GGA-PBEsol gives Al4NAs2P (Pmm2) a volume of the conventional unit cell of 146.6 Å³, a number of atoms in the cell of 8 and a volume per atom of 18.33 Å³.
r²SCAN predicts that Co3CrNb2 (P6_3/mmc) has a volume of the conventional unit cell of 152.0 Å³ and a number of atoms in the cell of 12.
r²SCAN gives Ca3Zn(SeO3)4 (I41/a) a volume of the conventional unit cell (Z = 4) of 1292 Å³.
LDA predicts that Hf5SiN8 (I-4) has a volume of the conventional unit cell of 345.2 Å³ and a number of formula units Z of 2.